DFT results

KGdFe2Ti4O12 (P42mc) by a learned potential, harmonic, on a structure that the potential relaxed and DFT didn't -> lowest optical phonon at Γ (negative if imaginary) by a learned potential 83 cm⁻¹, highest phonon at Γ without the LO shift by a learned potential 806 cm⁻¹, lowest phonon among the waves that double the cell (negative if imaginary) by a learned potential 70 cm⁻¹, most imaginary phonon (negative, or 0 if there is none) by a learned potential 0 cm⁻¹, top of the phonon spectrum by a learned potential 826 cm⁻¹, mean phonon frequency by a learned potential 352 cm⁻¹